{"compound": "In7AlSb8", "space_group": "F-43m", "system": "(110) surface", "method": "r2SCAN meta-GGA", "adsorption energy of whole CH4 in r2SCAN [eV]": -0.09}
{"compound": "Cu2SiSeS2 (100)", "space_group": "Imm2, No. 44", "method": "r2SCAN meta-GGA", "adsorption energy of whole CH4 in r2SCAN [eV]": -0.07}
{"compound": "Nb3Te (100)", "space_group": "Pm-3n, No. 223", "method": "r2SCAN meta-GGA", "adsorption energy of whole CH4 in r2SCAN [eV]": -0.18}